Computed values

Calculations on Ni2BiAs (Pbcm) with r2SCAN yield a real part ε_1 of the complex permittivity for 633 nm light of -9.7 and an imaginary part of the dielectric function at 633 nm of 16. Calculations on YAgSn2 (P4/mmm) with r2SCAN yield a real part ε_1 of the complex permittivity for 633 nm light of -12 and an imaginary part of the dielectric function at 633 nm of 19. With r2SCAN, we obtain for IrRh3Sn4 (#6) a real part ε_1 of the complex permittivity for 633 nm light of -3.4 and an imaginary part of the dielectric function at 633 nm of 18. Calculations on La6NTe5 (C2/m) with r2SCAN+rVV10 yield a real part ε_1 of the complex permittivity for 633 nm light of 3.3 and an imaginary part of the dielectric function at 633 nm of 2.7. Calculations on InZn3Zr2 (#69) with r2SCAN yield a real part ε_1 of the complex permittivity for 633 nm light of 3.3 and an imaginary part of the dielectric function at 633 nm of 18. Calculations on ordered Hf0.5Ti0.5N (#141) with r2SCAN yield a real part ε_1 of the complex permittivity for 633 nm light of -9.6 and an imaginary part of the dielectric function at 633 nm of 2.1. With r2SCAN, we obtain for BaCu2Si3 (#63) a real part ε_1 of the complex permittivity for 633 nm light of 2.1 and an imaginary part of the dielectric function at 633 nm of 17. With r2SCAN, we obtain for Mg4Y (#87) a real part ε_1 of the complex permittivity for 633 nm light of -6.6 and an imaginary part of the dielectric function at 633 nm of 18. With r2SCAN, we obtain for Al7La2Rh (#115) a real part ε_1 of the complex permittivity for 633 nm light of -5.7 and an imaginary part of the dielectric function at 633 nm of 28. With r2SCAN, we obtain for Mg2Pb (#62) a real part ε_1 of the complex permittivity for 633 nm light of 11 and an imaginary part of the dielectric function at 633 nm of 44. With r2SCAN, we obtain for Rh2ZnSn4 (R-3m) a real part ε_1 of the complex permittivity for 633 nm light of -2.4 and an imaginary part of the dielectric function at 633 nm of 13. Calculations on NiRh5S8 (#216) with r2SCAN yield a real part ε_1 of the complex permittivity for 633 nm light of 9.1 and an imaginary part of the dielectric function at 633 nm of 15. With r2SCAN, we obtain for Ga3Rh9Si2Y3 (#189) a real part ε_1 of the complex permittivity for 633 nm light of 1.7 and an imaginary part of the dielectric function at 633 nm of 21. Calculations on CHf2 (#166) with r2SCAN yield a real part ε_1 of the complex permittivity for 633 nm light of -1.9 and an imaginary part of the dielectric function at 633 nm of 17. With r2SCAN, we obtain for MgPRh (#189) a real part ε_1 of the complex permittivity for 633 nm light of 2.6 and an imaginary part of the dielectric function at 633 nm of 14. With r2SCAN, we obtain for Ag5Zn (#155) a real part ε_1 of the complex permittivity for 633 nm light of -22 and an imaginary part of the dielectric function at 633 nm of 5.3.